Calculations on CaNbBi2O8 (space group Cmmm) with DFT (PBEsol) yield a volume of the unit cell (24 atoms) of 331.6 Å³ and a volume per atom of 13.82 Å³.
Calculations on tetragonal intermetallic W3Ru2Ni (space group P4/mmm) with r2SCAN+rVV10 yield a unit-cell volume of 84.62 Å³ and a number of formula units Z of 1.
Calculations on SrPbN2 (space group I-42d) with DFT (PBEsol) yield a unit cell volume of 288.7 Å³ and a number of formula units Z of 4.
With DFT (r2SCAN), we obtain for VO2F (space group Cmcm) a cell volume (Z = 4) of 199.5 Å³.
Calculations on Mg2BiSbN4 (space group Pmn21) with DFT (r2SCAN) yield a cell volume of 241.3 Å³ and a number of formula units Z of 2.
With DFT (PBEsol), we obtain for Hf2Mo3N5 (space group R-3m) a cell volume V (hexagonal axes, Z = 3) of 313.8 Å³.
Calculations on orthorhombic N2OSi2 (space group Cmc2_1) with OFR2 yield a unit-cell volume of 238.7 Å³ and a number of formula units Z of 4.
Calculations on orthorhombic S6Sb3V (space group Cmcm) with r2SCAN+rVV10 yield a cell volume V of 1037 Å³ and a number of formula units Z of 4.
Calculations on tetragonal intermetallic Zr4TcOs3 (space group P4/mmm) with DFT (r2SCAN) yield a unit cell volume of 140.4 Å³ and a number of atoms in the cell of 8.
Calculations on W2In2C (space group P63/mmc) with PET-OMat-S (machine-learned potential) yield a volume of the unit cell (10 atoms) of 169.2 Å³.
Calculations on orthorhombic intermetallic Ba2InBi (space group Amm2) with DFT (PBE) yield a unit cell volume of 338.0 Å³ and a number of formula units Z of 2.
Calculations on hexagonal tin selenide (SnSe2) (space group P6_3/mmc) with PBE+D3(BJ) yield a conventional cell volume (Z = 2) of 146.6 Å³.
With PET-OMAD-S (machine-learned potential), we obtain for monoclinic C2NTiV2 (space group C2) a conventional cell volume of 107.6 Å³ and a number of formula units Z of 2.
With SevenNet-l3i5 (machine-learned potential), we obtain for rhombohedral cadmium scandium oxide (CdSc2O) (space group R-3m) (remark: doubtful: it relaxed to a cell whose proportions differ from the given one's by over 8%) a conventional cell volume (hexagonal axes, Z = 3) of 200.5 Å³.
With DFT (PBEsol), we obtain for KNaN2Cl (space group C2/m) a unit cell volume of 394.8 Å³, a number of atoms in the cell of 20 and a volume per atom of 19.74 Å³.
With DFT (r2SCAN), we obtain for monoclinic intermetallic Zr2VCo2Cu (space group C2/m) a cell volume V (12 atoms) of 173.8 Å³.
With DFT (PBE), we obtain for monoclinic silver telluride (Ag2Te) (space group P2_1/c) a unit cell volume of 312.8 Å³, a number of formula units Z of 4 and a volume per atom of 26.07 Å³.
Calculations on trigonal hafnium niobium indium carbide (HfNbInC) (space group P-3m1) with DFT (r2SCAN) yield a cell volume (8 atoms) of 133.4 Å³.
With DFT (r2SCAN), we obtain for NaWO3 (space group Pm-3m) a volume of the unit cell of 58.25 Å³, a number of atoms in the cell of 5 and a volume per atom of 11.65 Å³.
With r2SCAN+rVV10, we obtain for rhombohedral potassium tin oxide (K2Sn2O3) (space group R32) a conventional cell volume (hexagonal axes) of 435.1 Å³, a number of formula units Z of 3 and a volume per atom of 20.72 Å³.
With optB88-vdW, we obtain for NdN (space group Fm-3m) a volume of the unit cell (8 atoms) of 137.2 Å³.
With DFT (PBEsol), we obtain for tetragonal gallium aluminum antimonide (Ga2AlSb3) (space group I-4m2) a conventional cell volume (12 atoms) of 346.0 Å³ and a volume per atom of 28.83 Å³.
Calculations on tetragonal In6PSb5 (space group P-4m2) with DFT (PBE) yield a unit cell volume (12 atoms) of 416.0 Å³.
With PBE+D3(BJ), we obtain for LiMgBi (space group P4/nmm) a unit-cell volume of 131.8 Å³ and a number of formula units Z of 2.